First-principles data

| formula | symmetry | system | method | result |
|---|---|---|---|---|
| Ba3TiTa4O15 | Pc | - | HSE | theoretical minimum direct band gap 4.46 eV; theoretical E_g (with SOC) 3.85 eV; theoretical lowest direct energy gap with spin–orbit effects 4.39 eV |
| C₁₄H₃₄B₁₈CoOS₄ | P1 | - | HSE | theoretical minimum direct band gap 2.18 eV |
| Ba1 F6 Pd1 | R-3m | - | HSE | theoretical minimum direct band gap 4.36 eV; theoretical E_g (with SOC) 4.28 eV |
| corundum-type Mg₄Ta₂O₉ | - | geometry optimized with r2SCAN | G0W0 from PBE | theoretical minimum direct band gap 6.67 eV |